Simulation summary

Calculations on TaNb₂Co₉ (#166) with r2SCAN meta-GGA yield a 11 component of the elastic stiffness tensor in Voigt notation of 364 GPa, a 12 component of the elastic stiffness tensor in Voigt notation of 228 GPa, a 13 component of the elastic stiffness tensor in Voigt notation of 139 GPa, a 33 component of the elastic stiffness tensor in Voigt notation of 448 GPa, a 44 component of the elastic stiffness tensor in Voigt notation of 75.5 GPa and a 14 component of the elastic stiffness tensor in Voigt notation of -46.9 GPa. Calculations on Fe3Al8 (C2/c) with r2SCAN meta-GGA yield a 44 component of the elastic stiffness tensor in Voigt notation of 98.2 GPa, a 55 component of the elastic stiffness tensor in Voigt notation of 77.6 GPa, a 66 component of the elastic stiffness tensor in Voigt notation of 93.7 GPa, a 15 component of the elastic stiffness tensor in Voigt notation of -0.5 GPa, a 25 component of the elastic stiffness tensor in Voigt notation of 1.5 GPa and a 35 component of the elastic stiffness tensor in Voigt notation of 0.5 GPa. Calculations on HfVSe₄ (#12) with r2SCAN+rVV10 yield a 11 component of the elastic stiffness tensor in Voigt notation of 41.9 GPa, a 12 component of the elastic stiffness tensor in Voigt notation of 14.9 GPa, a 13 component of the elastic stiffness tensor in Voigt notation of 29.6 GPa, a 22 component of the elastic stiffness tensor in Voigt notation of 108 GPa, a 23 component of the elastic stiffness tensor in Voigt notation of 27.8 GPa and a 33 component of the elastic stiffness tensor in Voigt notation of 79.5 GPa. With r2SCAN meta-GGA, we obtain for Nb₃Mo₃AlSn (#146) a 11 component of the elastic stiffness tensor in Voigt notation of 319 GPa, a 12 component of the elastic stiffness tensor in Voigt notation of 132 GPa, a 13 component of the elastic stiffness tensor in Voigt notation of 145 GPa, a 33 component of the elastic stiffness tensor in Voigt notation of 309 GPa, a 44 component of the elastic stiffness tensor in Voigt notation of 108 GPa and a 14 component of the elastic stiffness tensor in Voigt notation of 22.6 GPa. With r2SCAN meta-GGA, we obtain for A15 Ti₃Hg (#223) a 11 component of the elastic stiffness tensor in Voigt notation of 242 GPa, a 12 component of the elastic stiffness tensor in Voigt notation of 62.0 GPa and a 44 component of the elastic stiffness tensor in Voigt notation of 69.3 GPa. Calculations on Mn₃CrSe₆ (#148) with r2SCAN meta-GGA yield a 15 component of the elastic stiffness tensor in Voigt notation of 3.4 GPa. Calculations on C₄H₄O₅N (#2) with r2SCAN+rVV10 yield a 44 component of the elastic stiffness tensor in Voigt notation of 14.4 GPa, a 55 component of the elastic stiffness tensor in Voigt notation of 12.8 GPa, a 66 component of the elastic stiffness tensor in Voigt notation of 21.4 GPa, a 14 component of the elastic stiffness tensor in Voigt notation of -4.1 GPa, a 15 component of the elastic stiffness tensor in Voigt notation of 0.4 GPa and a 16 component of the elastic stiffness tensor in Voigt notation of -12.9 GPa. Calculations on Sr₂NiRh₃ (#166) with r2SCAN meta-GGA yield a 11 component of the elastic stiffness tensor in Voigt notation of 159 GPa, a 12 component of the elastic stiffness tensor in Voigt notation of 90.5 GPa, a 13 component of the elastic stiffness tensor in Voigt notation of 75.2 GPa, a 33 component of the elastic stiffness tensor in Voigt notation of 153 GPa, a 44 component of the elastic stiffness tensor in Voigt notation of 40.1 GPa and a 14 component of the elastic stiffness tensor in Voigt notation of 3.5 GPa. With r2SCAN meta-GGA, we obtain for Sc₂Zn₂In (#65) a 11 component of the elastic stiffness tensor in Voigt notation of 151 GPa, a 12 component of the elastic stiffness tensor in Voigt notation of 51.4 GPa, a 13 component of the elastic stiffness tensor in Voigt notation of 59.7 GPa, a 22 component of the elastic stiffness tensor in Voigt notation of 151 GPa, a 23 component of the elastic stiffness tensor in Voigt notation of 51.9 GPa and a 33 component of the elastic stiffness tensor in Voigt notation of 103 GPa. With r2SCAN+rVV10, we obtain for C26H28CoN4O12 (P-1) a 44 component of the elastic stiffness tensor in Voigt notation of 14.1 GPa, a 55 component of the elastic stiffness tensor in Voigt notation of 9.7 GPa, a 66 component of the elastic stiffness tensor in Voigt notation of 21.0 GPa, a 14 component of the elastic stiffness tensor in Voigt notation of 7.0 GPa, a 15 component of the elastic stiffness tensor in Voigt notation of -1.5 GPa and a 16 component of the elastic stiffness tensor in Voigt notation of -6.5 GPa. Calculations on Ca₃Sb₂ (#62) with r2SCAN+rVV10 yield a 44 component of the elastic stiffness tensor in Voigt notation of 26.8 GPa, a 55 component of the elastic stiffness tensor in Voigt notation of 26.6 GPa and a 66 component of the elastic stiffness tensor in Voigt notation of 28.4 GPa. Calculations on BaN (#12) with r2SCAN+rVV10 yield a 44 component of the elastic stiffness tensor in Voigt notation of 19.0 GPa, a 55 component of the elastic stiffness tensor in Voigt notation of 21.8 GPa, a 66 component of the elastic stiffness tensor in Voigt notation of 23.3 GPa, a 15 component of the elastic stiffness tensor in Voigt notation of 9.7 GPa, a 25 component of the elastic stiffness tensor in Voigt notation of -0.9 GPa and a 35 component of the elastic stiffness tensor in Voigt notation of 21.1 GPa. With r2SCAN+rVV10, we obtain for VTeSe (#12) a 44 component of the elastic stiffness tensor in Voigt notation of 42.0 GPa, a 55 component of the elastic stiffness tensor in Voigt notation of 10.9 GPa, a 66 component of the elastic stiffness tensor in Voigt notation of 7.6 GPa, a 15 component of the elastic stiffness tensor in Voigt notation of -1.1 GPa, a 25 component of the elastic stiffness tensor in Voigt notation of 0.7 GPa and a 35 component of the elastic stiffness tensor in Voigt notation of -11.4 GPa. Calculations on NbW₃Mo₂ (#74) with r2SCAN meta-GGA yield a 44 component of the elastic stiffness tensor in Voigt notation of 110 GPa, a 55 component of the elastic stiffness tensor in Voigt notation of 160 GPa and a 66 component of the elastic stiffness tensor in Voigt notation of 114 GPa. Calculations on NiIrTe₆ (#148) with r2SCAN meta-GGA yield a 15 component of the elastic stiffness tensor in Voigt notation of 0.6 GPa. With r2SCAN+U, we obtain for CrAsO4 (Pnma) a 44 component of the elastic stiffness tensor in Voigt notation of 91.4 GPa, a 55 component of the elastic stiffness tensor in Voigt notation of 37.7 GPa and a 66 component of the elastic stiffness tensor in Voigt notation of 97.8 GPa. With r2SCAN meta-GGA, we obtain for Zr6C5N (C2/m) a 44 component of the elastic stiffness tensor in Voigt notation of 186 GPa, a 55 component of the elastic stiffness tensor in Voigt notation of 186 GPa, a 66 component of the elastic stiffness tensor in Voigt notation of 182 GPa, a 15 component of the elastic stiffness tensor in Voigt notation of -6.2 GPa, a 25 component of the elastic stiffness tensor in Voigt notation of 6.2 GPa and a 35 component of the elastic stiffness tensor in Voigt notation of 0.0 GPa. Calculations on AlGeTe (#166) with r2SCAN+rVV10 yield a 11 component of the elastic stiffness tensor in Voigt notation of 94.8 GPa, a 12 component of the elastic stiffness tensor in Voigt notation of 24.9 GPa, a 13 component of the elastic stiffness tensor in Voigt notation of 10.8 GPa, a 33 component of the elastic stiffness tensor in Voigt notation of 39.1 GPa, a 44 component of the elastic stiffness tensor in Voigt notation of 11.8 GPa and a 14 component of the elastic stiffness tensor in Voigt notation of -1.3 GPa. With r2SCAN meta-GGA, we obtain for K₂Pt(H₂O₂)(CN)₄ (#15) a 46 component of the elastic stiffness tensor in Voigt notation of -1.2 GPa. Calculations on RhInGa2 (Cmcm) with r2SCAN meta-GGA yield a 11 component of the elastic stiffness tensor in Voigt notation of 114 GPa, a 12 component of the elastic stiffness tensor in Voigt notation of 95.8 GPa, a 13 component of the elastic stiffness tensor in Voigt notation of 85.0 GPa, a 22 component of the elastic stiffness tensor in Voigt notation of 230 GPa, a 23 component of the elastic stiffness tensor in Voigt notation of 51.4 GPa and a 33 component of the elastic stiffness tensor in Voigt notation of 178 GPa. Calculations on MgAl₅ (#1) with r2SCAN meta-GGA yield a 11 component of the elastic stiffness tensor in Voigt notation of 122 GPa, a 12 component of the elastic stiffness tensor in Voigt notation of 48.3 GPa, a 13 component of the elastic stiffness tensor in Voigt notation of 54.5 GPa, a 22 component of the elastic stiffness tensor in Voigt notation of 113 GPa, a 23 component of the elastic stiffness tensor in Voigt notation of 62.6 GPa and a 33 component of the elastic stiffness tensor in Voigt notation of 115 GPa. With r2SCAN meta-GGA, we obtain for Hf₃Ni₂Pt₂As₄ (#6) a 11 component of the elastic stiffness tensor in Voigt notation of 197 GPa, a 12 component of the elastic stiffness tensor in Voigt notation of 84.6 GPa, a 13 component of the elastic stiffness tensor in Voigt notation of 92.9 GPa, a 22 component of the elastic stiffness tensor in Voigt notation of 197 GPa, a 23 component of the elastic stiffness tensor in Voigt notation of 104 GPa and a 33 component of the elastic stiffness tensor in Voigt notation of 246 GPa. With r2SCAN+rVV10, we obtain for BaSbSe₂F (#2) a 24 component of the elastic stiffness tensor in Voigt notation of 1.0 GPa, a 25 component of the elastic stiffness tensor in Voigt notation of 1.3 GPa, a 26 component of the elastic stiffness tensor in Voigt notation of -0.2 GPa, a 34 component of the elastic stiffness tensor in Voigt notation of 1.5 GPa, a 35 component of the elastic stiffness tensor in Voigt notation of 8.0 GPa and a 36 component of the elastic stiffness tensor in Voigt notation of 0.2 GPa. With r2SCAN meta-GGA, we obtain for ScNi₄Ga₂Al (#166) a 11 component of the elastic stiffness tensor in Voigt notation of 266 GPa, a 12 component of the elastic stiffness tensor in Voigt notation of 113 GPa, a 13 component of the elastic stiffness tensor in Voigt notation of 105 GPa, a 33 component of the elastic stiffness tensor in Voigt notation of 200 GPa, a 44 component of the elastic stiffness tensor in Voigt notation of 49.5 GPa and a 14 component of the elastic stiffness tensor in Voigt notation of -30.9 GPa. With r2SCAN meta-GGA, we obtain for Ba₆Sr₂Ca (#11) a 11 component of the elastic stiffness tensor in Voigt notation of 20.9 GPa, a 12 component of the elastic stiffness tensor in Voigt notation of 2.7 GPa, a 13 component of the elastic stiffness tensor in Voigt notation of 8.9 GPa, a 22 component of the elastic stiffness tensor in Voigt notation of 21.0 GPa, a 23 component of the elastic stiffness tensor in Voigt notation of 2.1 GPa and a 33 component of the elastic stiffness tensor in Voigt notation of 20.7 GPa. Calculations on Ba₈Mg₂Au (#12) with r2SCAN meta-GGA yield a 44 component of the elastic stiffness tensor in Voigt notation of 6.8 GPa, a 55 component of the elastic stiffness tensor in Voigt notation of 6.0 GPa, a 66 component of the elastic stiffness tensor in Voigt notation of 9.9 GPa, a 15 component of the elastic stiffness tensor in Voigt notation of -2.1 GPa, a 25 component of the elastic stiffness tensor in Voigt notation of 0.7 GPa and a 35 component of the elastic stiffness tensor in Voigt notation of -1.9 GPa. Calculations on La₂Fe₂Si₂C (#12) with r2SCAN meta-GGA yield a 46 component of the elastic stiffness tensor in Voigt notation of 6.4 GPa. With r2SCAN meta-GGA, we obtain for Ca₂Nb₂O₇ (#12) a 44 component of the elastic stiffness tensor in Voigt notation of 37.2 GPa, a 55 component of the elastic stiffness tensor in Voigt notation of 41.7 GPa, a 66 component of the elastic stiffness tensor in Voigt notation of 31.9 GPa, a 15 component of the elastic stiffness tensor in Voigt notation of -12.6 GPa, a 25 component of the elastic stiffness tensor in Voigt notation of 18.7 GPa and a 35 component of the elastic stiffness tensor in Voigt notation of -0.2 GPa. Calculations on LaFeCoB2 (I-4m2) with r2SCAN meta-GGA yield a 11 component of the elastic stiffness tensor in Voigt notation of 316 GPa, a 12 component of the elastic stiffness tensor in Voigt notation of 74.8 GPa, a 13 component of the elastic stiffness tensor in Voigt notation of 77.8 GPa, a 33 component of the elastic stiffness tensor in Voigt notation of 202 GPa, a 44 component of the elastic stiffness tensor in Voigt notation of 48.0 GPa and a 66 component of the elastic stiffness tensor in Voigt notation of 121 GPa. Calculations on Pt₃Ag₂ (#166) with r2SCAN meta-GGA yield a 11 component of the elastic stiffness tensor in Voigt notation of 341 GPa, a 12 component of the elastic stiffness tensor in Voigt notation of 150 GPa, a 13 component of the elastic stiffness tensor in Voigt notation of 132 GPa, a 33 component of the elastic stiffness tensor in Voigt notation of 271 GPa, a 44 component of the elastic stiffness tensor in Voigt notation of 32.5 GPa and a 14 component of the elastic stiffness tensor in Voigt notation of -12.8 GPa. With r2SCAN+U, we obtain for SrNiP₂O₇ (#14) a 44 component of the elastic stiffness tensor in Voigt notation of 38.0 GPa, a 55 component of the elastic stiffness tensor in Voigt notation of 48.3 GPa, a 66 component of the elastic stiffness tensor in Voigt notation of 51.7 GPa, a 15 component of the elastic stiffness tensor in Voigt notation of -17.1 GPa, a 25 component of the elastic stiffness tensor in Voigt notation of -13.4 GPa and a 35 component of the elastic stiffness tensor in Voigt notation of -0.1 GPa. With r2SCAN+rVV10, we obtain for LaSnBi₂ (#123) a 11 component of the elastic stiffness tensor in Voigt notation of 67.1 GPa, a 12 component of the elastic stiffness tensor in Voigt notation of 52.5 GPa, a 13 component of the elastic stiffness tensor in Voigt notation of 54.7 GPa, a 33 component of the elastic stiffness tensor in Voigt notation of 65.6 GPa, a 44 component of the elastic stiffness tensor in Voigt notation of 29.3 GPa and a 66 component of the elastic stiffness tensor in Voigt notation of 17.7 GPa.